Simulation summary

[EV93] BeMn3Te4 (beryllium manganese telluride) in P-4m2: total magnetic moment = 0.00 μB/formula unit
[r2SCAN] Fe-Pt-Co compound FePtCo14 in Amm2 (remark: another spin order may be lower): magnetic moment = 28.53 μB per formula unit
[HSE06] LiCu3ZnSi2S7 in P1: magnetic moment = 0.00 μB per formula unit
[PBEsol] MnPb2 in I4/mcm: total spin moment per formula unit = 0.00 μB
[r2SCAN+rVV10] monoclinic SiP2O7 in P21/c: magnetic moment = 0.00 μB per formula unit
[r2SCAN+rVV10] BiPtO4 (bismuth platinum oxide) in P2/c: net moment per formula unit = 0.00 μB
[r2SCAN+U] AgCdFeF6 (silver cadmium iron fluoride) in P4_2nm: total magnetic moment = 0.00 μB per formula unit
[r2SCAN] Ca2Sn (dicalcium stannide) in P6_3/mmc: magnetic moment = 0.00 μB/formula unit